First-principles data

Formula & Space group & Method & Result \\
\hline
PrPO$_4$ & P2$_1$/c, no. 14 & r²SCAN & hole Frohlich coupling 6.45; mean longitudinal polar phonon 58 meV \\
Lu$_2$Ti$_2$O$_7$ & C2/m, no. 12 & r²SCAN & hole Frohlich coupling 3.09; hole polaron binding 242 meV; hole polaron mass 3.3 m_e; mean longitudinal polar phonon 75 meV \\
Rb$_2$Zr$_3$OF$_{12}$ & R$\bar{3}$m, no. 166 & r²SCAN & hole Frohlich coupling 29.8; mean longitudinal polar phonon 48 meV \\
LiB$_2$N$_2$H$_{11}$ & P2$_1$/c, no. 14 & r²SCAN+rVV10 and r²SCAN & hole Frohlich coupling 6.91; mean longitudinal polar phonon 53 meV \\
Ba$_3$Te$_2$S & Immm, no. 71 & r²SCAN+rVV10 and r²SCAN & hole Frohlich coupling 2.55; hole polaron binding 51 meV; hole polaron mass 0.92 m_e; mean longitudinal polar phonon 19 meV \\
Cs2SnAs2 & Ibam & r²SCAN+rVV10 and r²SCAN & hole Frohlich coupling 2.37; hole polaron binding 35 meV; hole polaron mass 1.5 m_e; mean longitudinal polar phonon 14 meV \\
CuPSe$_4$ & C2/c, no. 15 & r²SCAN+rVV10 and r²SCAN & hole Frohlich coupling 0.686; hole polaron binding 16 meV; mean longitudinal polar phonon 22 meV \\
WMoTe3Se & P-6m2 & r²SCAN+rVV10 and r²SCAN & hole Frohlich coupling 0.071; hole polaron binding 2.1 meV; mean longitudinal polar phonon 30 meV \\
BaNbF₇ & P2₁/m, #11 & r²SCAN & hole Frohlich coupling 14.4; mean longitudinal polar phonon 39 meV \\
chalcostibite CuSbS$_2$ & - & r²SCAN+rVV10 and r²SCAN & hole Frohlich coupling 1.58; hole polaron binding 36 meV; hole polaron mass 4.3 m_e; mean longitudinal polar phonon 23 meV \\
Na$_2$LiAlP$_2$ & Cmce, no. 64 & r²SCAN & hole Frohlich coupling 1.83; hole polaron binding 67 meV; mean longitudinal polar phonon 36 meV \\
KZnP & P6$_3$/mmc, no. 194 & r²SCAN & hole Frohlich coupling 0.842; hole polaron binding 25 meV; mean longitudinal polar phonon 30 meV \\
SrGeS3 & C2/m & r²SCAN+rVV10 and r²SCAN & hole Frohlich coupling 2.37; hole polaron binding 68 meV; hole polaron mass 1.5 m_e; mean longitudinal polar phonon 28 meV \\